triclinic As4BaCs4O12Sr3 (P1) | r2SCAN | conventional cell volume 528.2 Å³ | number of formula units Z 1 | volume per atom 22.01 Å³
PdMnO2 (R-3m) | r2SCAN | conventional cell volume (hexagonal axes, 12 atoms) 139.1 Å³ | volume per atom 11.59 Å³
La2STeH2 (P-3m1) | r2SCAN | conventional cell volume 123.0 Å³ | number of atoms in the cell 6
ZnMoO4 (P2/c) | HSE06 | conventional cell volume (Z = 2) 132.0 Å³ | volume per atom 11.00 Å³
VSbO5 (C2/c) | HSE06 | conventional cell volume (28 atoms) 404.6 Å³ | volume per atom 14.45 Å³
tetragonal CuO (cupric oxide) (P42/mmc) | r2SCAN | conventional cell volume (4 atoms) 43.04 Å³
triclinic Bi2CoTe5 (P1) | r2SCAN+rVV10 | conventional cell volume (80 atoms) 2462 Å³
B1-molybdenum mononitride (Fm-3m) | MS1 | conventional cell volume (Z = 4) 80.78 Å³
tetragonal PbCrO4 (lead chromate) (I41/a) | r2SCAN+rVV10 | conventional cell volume (24 atoms) 329.5 Å³ | volume per atom 13.73 Å³
tetragonal AgCuTi (I4mm) | PBEsol | conventional cell volume (Z = 2) 88.19 Å³ | volume per atom 14.70 Å³
monoclinic Bi4Cd4La (C2/m) | r2SCAN | conventional cell volume (18 atoms) 608.6 Å³
Si2GeC3 (Cm) | r2SCAN | conventional cell volume (48 atoms) 520.2 Å³